Simulation summary

## Mn12 P7 V2 (P-6)
r²SCAN results
Drude plasma energy ħΩ_p: 1.00 eV
rms band velocity at the Fermi level: 1.25 ×10⁵ m/s
λ × ρ0: 68.5 ×10⁻¹⁶ Ω m²
minimum plasma frequency: 0.83 eV
maximum plasma energy ħω_p: 1.26 eV
resistivity–mean free path product along the best axis: 47.2 ×10⁻¹⁶ Ω m²

## layered hexagonal MgMoN2
HSE06 results
theoretical E_gap: 1.25 eV

## Sb2 Sr1 Zn2 (P-3m1)
HSE06 + spin-orbit coupling results
undoped a-axis Seebeck coefficient at 300 K: -170 μV K⁻¹
undoped a-axis Seebeck coefficient at 600 K: -143 μV K⁻¹
undoped a-axis Seebeck coefficient at 900 K: -132 μV K⁻¹
undoped c-axis Seebeck coefficient at 300 K: 351 μV K⁻¹
undoped c-axis Seebeck coefficient at 600 K: 313 μV K⁻¹
undoped c-axis Seebeck coefficient at 900 K: 274 μV K⁻¹

## Cd1 Mg7 S6 Se2 (P3m1)
HSE06 results
a-axis length: 4.077 Å
c: 26.52 Å
density: 2.752 g/cm³
mean nearest-neighbor separation: 2.470 Å

## Ce3 In1 S8 Tl4 (R-3m)
HSE06 results
theoretical E_gap: 0.57 eV

## As1 Ir1 Sb1 (P2_1/c), Ge substitutional on As, growth conditions most conducive to defect formation
r2SCAN with HSE06 band edges results
formation energy with the Fermi level at midgap: -0.10 eV

## Fe2 Si2 Y1 (I4/mmm)
PBEsol results
atomic volume: 14.5 Å³/atom

## C4 Cr1 Cu1 Sc4 (Cm)
PBEsol results
enthalpy of formation: -0.35 eV/atom

## Al2 Cr3 Mn1 (P4mm)
r²SCAN results
Cr 3d partial density of states at the Fermi level per eV per Cr atom: 0.58
Mn 3d partial density of states at the Fermi level per eV per Mn atom: 0.40
Al 3p partial density of states at the Fermi level per eV per Al atom: 0.13

## 2H-MoSe2 (P6_3/mmc), antisite Mo on the Se sublattice
r2SCAN+rVV10 with HSE06 band edges results
remark: The perfect crystal gains by a distortion that a defect or a carrier set off in another calculation, so it is probably unstable at 0 K, and these numbers are for the undistorted form
ZPL position for hole capture by a center of charge -1: 0.93 eV
reorganization energy for hole capture by the q = -1 defect: 0.07 eV
emission maximum assuming radiative hole capture by a center of charge -1: 0.86 eV
PL band width W(300 K) for hole capture by the -1 state: 0.14 eV

## Co1 Cu1 Pt1 Ti1 (Pmmm), Zn substitutional on Pt, on 1 of 8 sublattice sites
r²SCAN results
electronic DOS in a window of about ±0.4 eV centered on the Fermi energy: 0.583 states/eV per atom

## Au2 In3 Mg3 Rh1 (P-62m)
r²SCAN results
K0: 83 GPa

## Ag2 As1 Bi1 Na4 (Amm2)
r²SCAN results
mh* along a: 0.40 mₑ
b-axis hole mass mh,b: 0.53 mₑ
hole effective mass along [001]: 1.5 mₑ

## perovskite YGaO3 (Pnma), antisite Ga on the Y sublattice
r2SCAN with HSE06 band edges results
remark: further charges may be stable
ZPL position for hole capture by a center of charge -2: 4.68 eV
reorganization energy for hole capture by the q = -2 defect: 1.39 eV
average phonon energy ⟨ħω⟩ for hole trapping at a defect of charge -2: 50 meV
lower-bound Huang-Rhys factor for capture of a hole by the defect with charge -2: 27.6
classical NMP hole-capture barrier (initial charge state -2): 1.95 eV
emission maximum assuming radiative hole capture by a center of charge -2: 3.29 eV

## Bi1 I1 Ra1 Sr1 (R3m)
r2SCAN shifted to the HSE06 gap + spin-orbit coupling results
theoretical onset energy in excess of the band gap Eg: 0.09 eV
absorption threshold for vertical transitions at α = 10 μm⁻¹: 1.79 eV
direct absorption coefficient at 589 nm: 15 per μm
ideal solar cell efficiency for a 0.5 μm thick absorber with direct absorption only: 29.8 %

## Al2 As2 Ga2 O9 (Pbam), O vacancy, 2c position, (x, y, z) = (0, 0.5, 0)
r2SCAN with HSE06 band edges results
ZPL position for hole capture by a center of charge -1: 4.32 eV
reorganization energy for hole capture by the q = -1 defect: 1.00 eV
average phonon energy ⟨ħω⟩ for hole trapping at a defect of charge -1: 52 meV
lower-bound Huang-Rhys factor for capture of a hole by the defect with charge -1: 19.1
classical NMP hole-capture barrier (initial charge state -1): 2.77 eV
emission maximum assuming radiative hole capture by a center of charge -1: 3.32 eV